Computed values

Ru2MoSi (P4/mmm) was studied in r²SCAN, where its energy above the convex hull equals 0.0 meV per atom, its cohesion energy equals 6.10 eV per atom, its N(E_F) equals 0.52 per eV per atom, its bare electronic specific heat coefficient γ equals 4.84 mJ/(mol K²) and its calculated density equals 10.09 g/cm³.
Within PBEsol+DMFT, HfRhCoGa (F-43m) is found to have an electronic heat capacity coefficient of 20.200 mJ/(mol K²).
Within r²SCAN, MoFe2 Laves phase is found to have an energy above the convex hull of 141 meV per atom, a cohesion energy of 4.85 eV per atom, a N(E_F) of 0.70 per eV per atom, a bare electronic specific heat coefficient γ of 4.92 mJ/(mol K²) and a calculated density of 8.81 g/cm³.
Within PBEsol+DMFT, ScFeC2 (Amm2) (lattice parameters set to ErFeC2 values) is found to have an electronic heat capacity coefficient of 13.048 mJ/(mol K²).
Within PBEsol+DMFT, HfTiS2 (Imm2) is found to have an electronic heat capacity coefficient of 1.204 mJ/(mol K²).
Within r²SCAN, Ca2InGe2 (P4/mbm) is found to have an energy above the convex hull of 28 meV per atom, a cohesion energy of 3.49 eV per atom, a N(E_F) of 0.39 per eV per atom, a bare electronic specific heat coefficient γ of 4.65 mJ/(mol K²) and a calculated density of 4.71 g/cm³.
amorphous gallium-selenium (17 at.% Ga and 83 at.% Se) was studied in r2SCAN+rVV10 (remark: a learned potential made the glass), where its phonon contribution to the entropy at room temperature equals 5.08 k_B per atom and its ZPE equals 25.8 meV per atom.
Hf4Ni2AsP (Pm) was studied in r²SCAN, where its energy above the convex hull equals 3 meV per atom, its cohesion energy equals 6.07 eV per atom, its N(E_F) equals 0.52 per eV per atom, its bare electronic specific heat coefficient γ equals 9.84 mJ/(mol K²), its calculated density equals 11.75 g/cm³ and its DFT+SOC formation energy equals -0.948 eV per atom.
hexagonal Mn3Ge (P63/mmc) was studied in r²SCAN, where its phonon entropy S_ph(50 K) equals 8.0 J/(mol K), its phonon entropy S_ph(100 K) equals 36.4 J/(mol K), its phonon entropy S_ph(200 K) equals 88.8 J/(mol K), its phonon entropy S_ph(298 K) equals 125.2 J/(mol K), its phonon entropy S_ph(600 K) equals 192.8 J/(mol K) and its phonon entropy S_ph(1000 K) equals 243.2 J/(mol K).
Within r2SCAN+U, YMnGaO5 (Pbam) is found to have a phonon entropy S_ph(50 K) of 4.0 J/(mol K), a phonon entropy S_ph(100 K) of 23.2 J/(mol K), a phonon entropy S_ph(200 K) of 77.6 J/(mol K), a phonon entropy S_ph(298 K) of 128.8 J/(mol K), a phonon entropy S_ph(600 K) of 245.6 J/(mol K) and a phonon entropy S_ph(1000 K) of 342.4 J/(mol K).
MgSnO2F2 (Pmma) (element: Sn) was studied in PBEsol, harmonic, at constant volume, where its vibrational heat capacity at 298 K from PBEsol harmonic phonon calculations equals 118.2 J/(mol K).
Mg4Te3S (Pmm2) was studied in r2SCAN+rVV10, where its C_v(50 K) equals 64.0 J/(mol K), its C_v(100 K) equals 118.4 J/(mol K), its C_v(200 K) equals 168.8 J/(mol K), its C_v(298 K) equals 184.8 J/(mol K), its C_v(600 K) equals 196.0 J/(mol K) and its C_v(1000 K) equals 198.4 J/(mol K).